First-principles data

At the PBEsol level, B2 YCd shows a unit-cell volume (2 atoms) of 50.25 Å³ and a volume per atom of 25.13 Å³.
At the r²SCAN+rVV10 level, Cs4HgBi2 (C2/m) shows a unit cell volume of 686.4 Å³, a number of atoms in the cell of 14 and a volume per atom of 49.03 Å³.
According to PBEsol, TiSnSi (C2/c) has a unit cell volume of 206.2 Å³ and a number of atoms in the cell of 12.
According to r2SCAN, NiPd6Cu intermetallic (C2/m) has a volume of the conventional unit cell (Z = 2) of 226.4 Å³.
At the PBEsol level, bismuth oxyselenide (Bi2O2Se) (I4/mmm) shows a volume of the unit cell (Z = 2) of 187.7 Å³.
According to LDA, Bi2I3Cl3 (C2) has a unit cell volume of 1155 Å³ and a number of formula units Z of 4.
According to Hartree-Fock, Cu2InBSe4 (I-4) has a volume of the unit cell of 376.0 Å³ and a number of atoms in the cell of 16.
According to r²SCAN+D3(BJ)-ATM, vanadium tin oxide (VSnO4) (Cmmm) has a unit-cell volume of 130.4 Å³ and a number of atoms in the cell of 12.